First-principles data

amorphous B54Al28Mg13Si5 oxynitride with 25% N by r²SCAN (remark: a learned potential made the glass) -> total dielectric constant (electronic + ionic) 6.682
In20.3Ga14.1Sn4.7O60.9 glass by r²SCAN (remark: a learned potential made the glass) -> total dielectric constant (electronic + ionic) 14.269
amorphous Ge25Si22Se53 by r²SCAN (remark: a learned potential made the glass) -> total dielectric constant (electronic + ionic) 12.142
amorphous C55Si45 at 2.660 g/cm³ by r²SCAN (remark: a learned potential made the glass) -> total dielectric constant (electronic + ionic) 11.387
Al21.9B8.4Ge6.1Ti1.9O61.6 glass by r²SCAN (remark: a learned potential made the glass) -> total dielectric constant (electronic + ionic) 7.753
amorphous Al82Ta18 oxide by r²SCAN (remark: a learned potential made the glass) -> total dielectric constant (electronic + ionic) 10.086
Si23.7Mg21O28.7N26.5 glass by r²SCAN (remark: a learned potential made the glass) -> total dielectric constant (electronic + ionic) 8.585
As2Se3 glass by r²SCAN (remark: a learned potential made the glass) -> total (electronic + ionic) dielectric constant 13.05, high-frequency dielectric constant 8.25
Si14.6Ta9.8Hf7.3O68.3 glass by r²SCAN (remark: a learned potential made the glass) -> total dielectric constant (electronic + ionic) 9.05
Sn23.3Al9.9In2.1O64.7 glass by r²SCAN (remark: a learned potential made the glass) -> total dielectric constant (electronic + ionic) 12.593
amorphous Sn68In21Zn11 oxide by r²SCAN (remark: a learned potential made the glass) -> total dielectric constant (electronic + ionic) 15.228